Simulation summary

Ta2CrCo (Fm-3m) by hybrid DFT (HSE06) => volume of the unit cell (Z = 4) 233.8 Å³
Ti2GaZn3 (R-3m) by PET-OMat-S (machine-learned potential) => volume of the unit cell (hexagonal axes, 18 atoms) 275.8 Å³, volume per atom 15.32 Å³
VGa$_{2}$PO$_{8}$ (P$\bar{4}$) by DFT-PBEsol => volume of the unit cell (Z = 1) 202.3 Å³
Al$_{4}$GaP$_{4}$As (R3m) by WC => volume of the unit cell (hexagonal axes) 635.9 Å³, number of formula units Z 3
Al$_{4}$CoRh$_{3}$ (P4/mmm) by DFT (r2SCAN) => volume of the unit cell (8 atoms) 102.1 Å³
β-Ga2O3 (C2/m) by DFT-PBE => volume of the unit cell 219.8 Å³, number of formula units Z 4
C$_{11}$H$_{15}$N$_{5}$O$_{3}$S (P2$_{1}$) by r2SCAN+rVV10 => volume of the unit cell 614.6 Å³, number of atoms in the cell 70, volume per atom 8.780 Å³
Co$_{3}$Ru (Cmmm) by DFT-PBE => volume of the unit cell (8 atoms) 93.65 Å³, volume per atom 11.71 Å³
Ag2NiAu (Cmmm) by PET-OMat-S (machine-learned potential) => volume of the unit cell (Z = 2) 127.6 Å³
Cu$_{4}$Hf$_{3}$Si$_{4}$ (Immm) by DFT (r2SCAN) => volume of the unit cell (Z = 2) 318.3 Å³
V$_{8}$N (P4$_{2}$/mnm) by DFT (r2SCAN) => volume of the unit cell 222.8 Å³, number of formula units Z 2
Ga$_{2}$MnBa$_{4}$S$_{6}$F$_{4}$ (Cmce) by DFT (r2SCAN) => volume of the unit cell 1484 Å³, number of formula units Z 4
Ta4Ru (I4/m) by r2SCAN+D3(BJ) => volume of the unit cell 168.0 Å³, number of atoms in the cell 10
CdCs$_{2}$S$_{2}$ (Ibam) by r2SCAN+D3(BJ)-ATM => volume of the unit cell 692.3 Å³, number of atoms in the cell 20
YTi2N3 (P-3m1) by r2SCAN+D3(BJ)-ATM => volume of the unit cell 65.09 Å³, number of formula units Z 1
Ba2LaSbO6 (R-3) by DFT (r2SCAN) => volume of the unit cell (hexagonal axes, 30 atoms) 485.1 Å³
trititanium aluminide (Pm$\bar{3}$n) by r2SCAN+D3(BJ)-ATM => volume of the unit cell (Z = 2) 131.4 Å³
dicobalt phosphide (Pnma) by DFT (LDA) => volume of the unit cell 119.9 Å³, number of formula units Z 4
Ga$_{2}$Cs$_{2}$AsPO (Cm) by OFR2 => volume of the unit cell (Z = 2) 351.9 Å³
Zn$_{2}$Ag$_{2}$Sr (P4/nmm) by DFT-PBEsol => volume of the unit cell (Z = 2) 210.8 Å³, volume per atom 21.08 Å³
HfZr3N4 (Pm-3m) by DFT-PBEsol => volume of the unit cell 93.47 Å³, number of atoms in the cell 8
BaAgIn2Sn (I4mm) by DFT (r2SCAN) => volume of the unit cell 284.9 Å³, number of formula units Z 2, volume per atom 28.49 Å³
AgCs$_{2}$ (P4$_{2}$/mnm) by DFT (r2SCAN) => volume of the unit cell (Z = 2) 440.9 Å³, volume per atom 73.49 Å³
CdBi2 (Pnnm) by r2SCAN+rVV10 => volume of the unit cell (Z = 2) 182.9 Å³, volume per atom 30.49 Å³
mercurous molybdate (P2/c) by r2SCAN+U+rVV10 => volume of the unit cell 260.8 Å³, number of formula units Z 2, volume per atom 18.63 Å³
MnBaNa$_{2}$P$_{2}$O$_{8}$ (P$\bar{3}$m1) by hybrid DFT (HSE06) => volume of the unit cell (Z = 1) 179.5 Å³
Sc3Ga2Al3P8 (Cmm2) by DFT-PBEsol => volume of the unit cell (32 atoms) 710.3 Å³
ReTl$_{2}$Br$_{6}$ (I4/m) by r2SCAN+rVV10 => volume of the unit cell (18 atoms) 537.3 Å³, volume per atom 29.85 Å³
sodium orthosilicate (P$\bar{4}$2$_{1}$c) by DFT (r2SCAN) => volume of the unit cell (18 atoms) 220.1 Å³
VLi$_{2}$O$_{2}$N (C222$_{1}$) by r2SCAN+rVV10 => volume of the unit cell (Z = 4) 253.9 Å³
Ti4C3O (R-3m) by DFT-PBEsol => volume of the unit cell (hexagonal axes, 24 atoms) 237.1 Å³
tantalum carbide (P6$_{3}$/mmc) by RPBE => volume of the unit cell 53.38 Å³, number of atoms in the cell 4